Simulation summary

According to DFT-r2SCAN, Au2In in Fd-3m has a conventional cell volume (Z = 8) of 489.2 Å³ and a volume per atom of 20.38 Å³.
At the DFT-PBEsol level, Ir₃Zn₂Al in P3̄m1, trigonal shows a conventional cell volume (Z = 1) of 80.10 Å³.
At the DFT-r2SCAN level, Cu₂WO₆ in P4₂/mnm, tetragonal shows a conventional cell volume of 183.6 Å³ and a number of formula units Z of 2.
At the DFT (LDA) level, hexagonal cadmium telluride shows a conventional cell volume (Z = 2) of 134.3 Å³ and a volume per atom of 33.57 Å³.
According to DFT-PBEsol, CaTaPd6 in P4/mmm has a conventional cell volume of 125.8 Å³ and a number of formula units Z of 1.
At the Hartree-Fock level, KLi₂As in Pmmn, orthorhombic shows a conventional cell volume of 203.1 Å³, a number of atoms in the cell of 8 and a volume per atom of 25.39 Å³.
At the GFN1-xTB (tight binding) level, SiSn in R3̄m, rhombohedral shows a conventional cell volume (hexagonal axes) of 327.4 Å³ and a number of formula units Z of 6.
According to r²SCAN+rVV10, TiTaO₄ in C2/m, monoclinic has a conventional cell volume of 403.2 Å³ and a number of atoms in the cell of 36.
According to DFT-HSE06, Sr₂Sn₂Se₃S in Cm, monoclinic has a conventional cell volume of 465.6 Å³, a number of formula units Z of 2 and a volume per atom of 29.10 Å³.
According to r²SCAN+rVV10, LiPdIn₄ in I4/mcm, tetragonal has a conventional cell volume (24 atoms) of 499.7 Å³.
According to GFN1-xTB (tight binding), Bi2SbTe4 in Imma has a conventional cell volume (Z = 4) of 856.6 Å³ and a volume per atom of 30.59 Å³.
According to DFT-r2SCAN, KBaMn₃GaAs₄ in P2, monoclinic has a conventional cell volume (10 atoms) of 236.1 Å³ and a volume per atom of 23.61 Å³.